Computed values

compound & symmetry & theory & MLIP-predicted lowest ω$_{opt}$(Γ) (< 0 if imaginary) [cm^-1] & highest zone-centre mode wavenumber from an ML force field neglecting LO/TO splitting [cm^-1] & lowest phonon frequency at cell-doubling wavevectors from a machine-learning potential (negative if imaginary) [cm^-1] & MLIP minimum phonon frequency ω$_{min}$ (negative if imaginary, otherwise 0) [cm^-1] & highest phonon wavenumber calculated with a machine-learning force field [cm^-1] & average vibrational frequency calculated with a machine-learned force field [cm^-1] \\
\hline
tungsten copper silicide WCuSi & C2/m & PET-MAD, harmonic, on a structure that the potential relaxed and DFT didn't & 18 & 386 & 8 & 0 & 387 & 210 \\